First-principles data

LDA run on monoclinic Cr2MnAg2S6 (space group C2/m) (remark: other calculations of this phase find no net moment) finished: magnetic moment = 9.00 μB per formula unit
r²SCAN+rVV10 run on orthorhombic Rb4P3 (space group Cmcm) finished: total magnetic moment = 0.00 μB/formula unit
PBEsol run on orthorhombic Co2RuGeSi2 (space group Amm2) (remark: another spin order may be lower) finished: magnetic moment per formula unit = 1.34 μB
r²SCAN+rVV10 run on tetragonal SnGaCuS4 (space group I-4) finished: total spin moment = 0.00 μB/formula unit
r²SCAN+rVV10 run on Zn2Sb(BO3)3 (space group P-3c1) finished: magnetic moment per formula unit = 0.00 μB
r²SCAN+U+rVV10 run on monoclinic MoFeI5 (space group C2/m) finished: magnetic moment per formula unit = 0.00 μB
r²SCAN run on tetragonal CdY2S4 (space group I-4m2) finished: total spin moment = 0.00 μB per formula unit
PBEsol run on tetragonal Nb4BaO5F (space group P4/mmm) finished: net moment per formula unit = 0.00 μB
r²SCAN run on tetragonal Th2KO2 (space group I4/mmm) (remark: the magnetic order is undecided) finished: net magnetic moment = 0.68 μB per formula unit
PBE0 run on orthorhombic Mn2CaO4 (space group Pbcm) (remark: in its own antiferromagnetic order) finished: magnetic moment = 0.00 μB/formula unit
r²SCAN run on MgAl2S4 (space group I-4) finished: net magnetic moment = 0.00 μB per formula unit
r²SCAN run on BaPbTe2 (space group Fd-3m) finished: total magnetic moment per formula unit = 0.00 μB
PW91 run on monoclinic Sn2CuZnO6 (space group Cm) (remark: another spin order may be lower) finished: net moment = 1.0 μB/formula unit
r²SCAN+U+rVV10 run on Fe2O3 (space group C2/m) finished: net magnetisation per formula unit = 0.00 μ_B
r²SCAN run on gersdorffite (NiAsS) (space group P213) finished: total magnetic moment = 0.2 μB/formula unit
r²SCAN run on NaTlS2 (space group Fdd2) finished: net moment = 0.00 μB/formula unit
HSE06 run on TaCo7 (space group Fm-3m) (remark: another spin order may be lower) finished: magnetic moment per formula unit = 11.64 μB
r²SCAN run on tetragonal Sn4CoV (space group P4/nbm) finished: total spin moment = 3.65 μB per formula unit
r²SCAN+rVV10 run on monoclinic Al2ZnTe4 (space group P2) finished: net moment per formula unit = 0.00 μB
r²SCAN run on tetragonal Ir4Ru (space group I4/m) finished: net magnetisation per formula unit = 0.00 μ_B
PBEsol run on FeB (space group Pnma) finished: total magnetic moment per formula unit = 1.11 μB
r²SCAN+rVV10 run on monoclinic BiSr8Sb3Se2 (space group C2) finished: magnetic moment per formula unit = 0.00 μB
PBEsol run on hexagonal ThB2 (space group P6/mmm) finished: net magnetisation per formula unit = 0.00 μ_B
r²SCAN+U run on tetragonal GaF3 (space group I4/mcm) finished: total spin moment = 0.00 μB per formula unit